First-principles data

Formula & Space group & Theory & Result \\
\hline
Mo2Ni & I4/mcm & PET-OMAD-S (machine-learned potential) & mean atomic volume 13.8 Å³/atom \\
D019 WCo$_{3}$ & - & DFT (r2SCAN) & unscreened plasma frequency 2.33 eV; v$_{F}$,rms 1.86 ×10⁵ m/s; ρλ 18.9 ×10⁻¹⁶ Ω m²; min. plasma freq. 2.33 eV; max. plasma freq. 2.35 eV; electrical resistivity times electron mean free path (ρ·λ) for transport along the best axis 17.8 ×10⁻¹⁶ Ω m² \\
yttrium(III) telluride & C2/m, monoclinic & rev-vdW-DF2 & net magnetization 0.00 Bohr magnetons per atom \\
Sc$_{4}$Hf$_{2}$Zr & Immm, orthorhombic & DFT (r2SCAN) & modulus of rigidity 45.0 GPa; elastic modulus 112 GPa; ν 0.24; crystal density 6.29 g cm⁻³; modulus of hydrostatic compression 72.6 GPa; universal elastic anisotropy index 0.33 \\